Q: What does r2SCAN meta-GGA give for RhSbV [F-43m, no. 216] (at 2.5 GPa)?
A: The lowest zone-centre optic mode frequency (negative when imaginary) is 206.5 cm⁻¹.

Q: What does PET-OMat-S+D3(BJ) (machine-learned potential) give for SrCa2Bi2 [P-3m1]?
A: The lowest zone-centre optic mode frequency (negative when imaginary) is 56.78 cm⁻¹, the mean phonon thermal conductivity κ_ph at a temperature of 300 K is 2.543 W/(m K), the basal-plane (⊥ c) lattice thermal conductivity at T = 300 K is 2.485 W/(m K), the phonon thermal conductivity along the c-axis at 300 K is 2.659 W/(m K) and the average κ_L at 300 K (isotopically pure) is 2.550 W/(m K).

Q: What does DFT (PBEsol) give for LiPdSnY [F-43m, no. 216]?
A: The lowest zone-centre optic mode frequency (negative when imaginary) is 131.8 cm⁻¹ and the extraordinary minus ordinary refractive index is 0.000.

Q: What does EAM (force field) give for Co3Ni4Pd [P2/m, no. 10]?
A: The lowest zone-centre optic mode frequency (negative when imaginary) is 118.3 cm⁻¹.

Q: What does MACE-MPA-0 (machine-learned potential) give for PtNiCu6 [P4/mmm]?
A: The lowest zone-centre optic mode frequency (negative when imaginary) is 97.48 cm⁻¹.

Task: estimate the r2SCAN meta-GGA result for WC-type niobium(III) nitride [P-6m2, no. 187] (uniaxial [11-20] strain of -3%).
Answer: lowest zone-centre optic mode frequency (negative when imaginary) 526.5 cm⁻¹

Q: What does DFT (PBEsol) give for Ag3CuPd2Sn2 [Amm2]?
A: The lowest zone-centre optic mode frequency (negative when imaginary) is 54.78 cm⁻¹, the dimensionless electron–phonon coupling λ_el-ph is 0.409 and the conduction-electron mean free path at 300 K is 8.304 nm.

Q: What does DFT (PBEsol) give for Ga2In2NSb3 [Cm, no. 8] (at 3 GPa)?
A: The lowest zone-centre optic mode frequency (negative when imaginary) is 29.99 cm⁻¹.

Q: What does r2SCAN meta-GGA give for Ge6SSe2Te3 [C2, no. 5] (lattice parameters set to Sn6Se2Te3S values)?
A: The lowest zone-centre optic mode frequency (negative when imaginary) is -84.68 cm⁻¹.

Q: What does DFT (PBEsol) give for Al2GeO5 [Cmcm, no. 63]?
A: The lowest zone-centre optic mode frequency (negative when imaginary) is 154.8 cm⁻¹, the direction-averaged optical dielectric constant is 3.437, the mean phonon thermal conductivity κ_ph at a temperature of 300 K is 10.39 W/(m K), the average κ_L at 300 K (isotopically pure) is 10.46 W/(m K) and the n_avg (long-wavelength limit, mean over directions) is 1.854.

Task: estimate the PET-OMAD-S (machine-learned potential) result for Al3V2 [C2/m, no. 12] (uniaxial ε_[001] = +2%, ε_⊥ = 0).
Answer: lowest zone-centre optic mode frequency (negative when imaginary) 192.2 cm⁻¹

Task: estimate the DFT (PBEsol) result for Ca4AsP11 [P1].
Answer: lowest zone-centre optic mode frequency (negative when imaginary) 54.49 cm⁻¹

Q: What does DFT (PBEsol) give for Be4CsP3 [P4/mmm, no. 123] (uniaxial [100] strain of +1%)?
A: The lowest zone-centre optic mode frequency (negative when imaginary) is 72.45 cm⁻¹.

Q: What does r2SCAN meta-GGA give for W3N [P6322]?
A: The lowest zone-centre optic mode frequency (negative when imaginary) is 105.0 cm⁻¹.

Q: What does r2SCAN+D3(BJ) give for ORb2Se2Zn2 [C2/m, no. 12] (uniaxial [100] strain of +2%)?
A: The lowest zone-centre optic mode frequency (negative when imaginary) is 72.96 cm⁻¹, the direction-averaged optical dielectric constant is 4.399 and the n_avg (long-wavelength limit, mean over directions) is 2.098.

Task: estimate the DFT (PBEsol) result for MgNi2Sb [Fm-3m].
Answer: lowest zone-centre optic mode frequency (negative when imaginary) 107.0 cm⁻¹